{"compound": "Hf3TiRh2", "space_group": "P4mm", "system": "-0.75% biaxial strain in the (001) plane", "method": "PBEsol", "lowest ω_opt(Γ) (< 0 if imaginary) [cm⁻¹]": 66.97}